{"formula": "F6MnPt", "sg": "R-3", "case": "(01-12)-oriented surface, top layer F, then 2 F, from the bulk band edges", "xc": "r2SCAN+U", "surface ionisation energy [eV]": 8.24}
{"formula": "O8RbScW2", "sg": "P-3m1", "xc": "r2SCAN shifted to the HSE06 gap", "energy at which direct absorption first reaches 1 per micrometre [eV]": 5.90, "computed absorption onset energy minus bandgap [eV]": 0.14, "energy at which direct absorption first reaches 10 per micrometre [eV]": 6.16, "direct optical absorption coefficient α at λ = 589 nm [per μm]": 0.00, "theoretical maximum power conversion efficiency of a 0.5 μm thick solar cell from direct absorption [%]": 0.0}
{"formula": "Si4Sr3", "sg": "Immm", "xc": "r²SCAN", "free-carrier plasma frequency [eV]": 3.13, "Fermi-surface rms average of vF [×10⁵ m/s]": 4.36, "product of electrical resistivity ρ and carrier mean free path λ [×10⁻¹⁶ Ω m²]": 23.8, "lowest Drude plasma frequency [eV]": 2.11, "largest principal plasma frequency [eV]": 4.47, "product of bulk resistivity and mean free path (ρ0λ) along the optimal axis [×10⁻¹⁶ Ω m²]": 13.0}
{"formula": "tetragonal MoSi2(001)/4H SiC(10-10) interface", "xc": "r2SCAN+rVV10", "minimum interfacial distance [Å]": 1.95, "interface dipole Δ [eV]": -0.10}
{"formula": "CdF11Np2", "sg": "Ibam", "xc": "r2SCAN+U", "formation energy from the elements [eV per atom]": -3.39}
{"formula": "Pd3SiSr", "sg": "P4/nmm", "xc": "r²SCAN", "interband ε2 at 3 eV": 11, "interband ε2 at 5 eV": 4.7}
{"formula": "LaRh3Sb", "sg": "Cmcm", "xc": "r²SCAN", "formation energy from the elements [eV per atom]": -0.64}
{"formula": "In4Rh2SrY", "sg": "Amm2", "xc": "r²SCAN", "ρλ product along the least favorable axis [×10⁻¹⁶ Ω m²]": 20.3}
{"formula": "ordered Ge0.5Si0.5O2", "sg": "Cmmm", "case": "-3% biaxial strain parallel to (001), zero out-of-plane strain", "xc": "HSEsol", "computed direct gap Eg,dir [eV]": 6.062}
{"formula": "AlAs2K3", "sg": "P-1", "case": "C(As) center, atomic position 2i: 0.37, 0.28, 0.65", "xc": "r2SCAN+rVV10 with HSE06 band edges", "remark": "further charges may be stable", "number of unpaired spins in charge state +2": 1, "number of unpaired spins in charge state 0": 1}
{"formula": "BCuSSe", "sg": "Cc", "case": "temperature: 600, bands: hse06, carriers: holes, doping: 19", "xc": "strained cells' levels (r2SCAN, without spin-orbit coupling)", "hole deformation potential [eV]": 1.7}
{"formula": "CoPTe", "sg": "Pca2_1", "xc": "r²SCAN", "bulk elastic modulus [GPa]": 123}
{"formula": "LaPt4Y2", "sg": "Immm", "xc": "r²SCAN", "DOS at the Fermi level [per eV per atom]": 0.55}
{"formula": "MgAs4", "sg": "P41212", "case": "Ge on As's site, site 8b at 0.07 0.68 0.8, in the growth that favours it most", "xc": "r2SCAN with HSE06 band edges", "formation energy with the Fermi level at midgap [eV]": 0.42}
{"formula": "Ba2MoN3", "sg": "Cmce", "xc": "r²SCAN", "per-atom electron population of the occupied Ba(5p) states": 5.9, "centre of gravity of the occupied Ba 5p states with respect to the Fermi energy [eV]": -14.26, "per-atom electron population of the occupied Mo(4d) states": 4.1, "centre of gravity of the occupied Mo 4d states with respect to the Fermi energy [eV]": -5.19, "per-atom electron population of the occupied N(2p) states": 4.3, "centre of gravity of the occupied N 2p states with respect to the Fermi energy [eV]": -4.22}
{"formula": "stannite Ag2GeS4Zn", "xc": "PBEsol", "remark": "without LO-TO splitting", "ω_max(Γ) [cm⁻¹]": 367}
{"formula": "Bi2NbRb7Sb2", "sg": "P2_1", "xc": "r2SCAN+rVV10", "theoretical density [g/cm^3]": 4.37, "decomposition energy (negative if stable) [meV per atom]": 37, "cohesive energy Ec [eV per atom]": 2.40}
{"formula": "AgF6Rb2Sc", "sg": "Fm-3m", "case": "neutral Vac(Rb) center, 30-atom cell, μi = μi(pure element)", "xc": "r²SCAN", "formation enthalpy [eV]": 4.94}
{"formula": "Al5Fe6W", "sg": "Cmmm", "xc": "r²SCAN", "elastic stiffness constant C11 [GPa]": 276, "elastic stiffness constant C12 [GPa]": 7.3, "elastic stiffness constant C13 [GPa]": 49.7, "elastic stiffness constant C22 [GPa]": 273, "elastic stiffness constant C23 [GPa]": 99.7, "elastic stiffness constant C33 [GPa]": 245}
{"formula": "ordered Cd0.2Zn0.8S", "sg": "P3m1", "case": "Vac(Zn) center, Wyckoff position 1b at (1/3, 2/3, 0.1), growth conditions that minimize the defect formation energy", "xc": "r2SCAN with HSE06 band edges", "remark": "further charges may be stable", "charge-state +2 formation energy (EF at the VB maximum) [eV]": 2.01, "charge-state +1 formation energy (EF at the VB maximum) [eV]": 2.75, "charge-state 0 formation energy (EF at the VB maximum) [eV]": 2.55, "charge-state -1 formation energy (EF at the VB maximum) [eV]": 2.65, "charge-state -2 formation energy (EF at the VB maximum) [eV]": 3.62}
{"formula": "shandite-type Pb2Pd3S2", "xc": "r²SCAN", "width of the energy window where the principal components of Re ε differ in sign [eV]": 0.00, "CIE 1976 a,b chroma": 1, "CIE 1976 lightness (L*)": 74, "color coordinate a*": 0.00, "b* color value (+ yellow, − blue)": -1, "smallest eigenvalue of the plasma frequency tensor [eV]": 1.61}
{"formula": "BrI2Pu", "sg": "Immm", "xc": "r2SCAN+rVV10", "formation energy from the elements [eV per atom]": -1.54}
{"formula": "RhSbP", "sg": "P21/c", "case": "electrons", "xc": "HSE06 + spin-orbit coupling", "S (900 K, doping 1e+18 cm⁻³) [uV/K]": 61, "S (900 K, doping 1e+19 cm⁻³) [uV/K]": -444, "S (900 K, doping 1e+20 cm⁻³) [uV/K]": -353, "S (900 K, doping 1e+21 cm⁻³) [uV/K]": -176}
{"formula": "Cs2O4Ru", "sg": "Pnma", "xc": "r²SCAN", "theoretical density [g/cm^3]": 4.51, "decomposition energy (negative if stable) [meV per atom]": -60, "cohesive energy Ec [eV per atom]": 4.22}
{"formula": "AgBiCu", "sg": "F-43m", "xc": "r2SCAN-L", "atomic volume [A^3/atom]": 21.4}
{"formula": "NbFeRh2", "sg": "P4/mmm", "xc": "r²SCAN", "electric field gradient (EFG) Vzz at rhodium nuclei [×10²¹ V/m²]": -4.87, "Rh-site field-gradient asymmetry parameter": 0.96}
{"formula": "Mg3HgTe4", "sg": "P-43m", "case": "(100) surface, ending in half a plane of MgHg over 2 Te, from the bulk band edges", "xc": "r2SCAN+rVV10", "surface EA [eV]": 5.15}
{"formula": "O4SSn", "sg": "Pnma", "case": "(001)-oriented surface, top layer O, then O and S, from the bulk band edges", "xc": "r2SCAN+rVV10", "surface EA [eV]": 3.25}
{"formula": "TiIn", "sg": "P4/mmm", "case": "on the lattice of TiAl", "xc": "PBEsol", "product of resistivity and electron mean free path in the ab plane [10⁻¹⁶ Ω m²]": 9.142, "ρ × λ parallel to the c axis [10⁻¹⁶ Ω m²]": 14.92}
{"formula": "orthorhombic CaCl2(100)/hexagonal BeO(11-20) interface, lattice match 2", "xc": "r2SCAN+rVV10", "work of interfacial separation [J m⁻²]": 0.307, "minimum interfacial distance [Å]": 2.07, "interface dipole Δ [eV]": 1.25}
{"formula": "AgCl6ThTl", "sg": "P-31c", "xc": "r2SCAN shifted to the HSE06 gap + spin-orbit coupling", "zero-frequency electronic refractive index": 1.79, "ε∞": 3.21, "n at 589 nm": 1.83, "long-wavelength refractive-index anisotropy": 0.002, "birefringence value (Δn) at λ = 589 nm": 0.002, "Abbe's number": 33}
{"formula": "NiPV", "sg": "P-62m", "xc": "r²SCAN", "ρλ product along the least favorable axis [×10⁻¹⁶ Ω m²]": 36.6}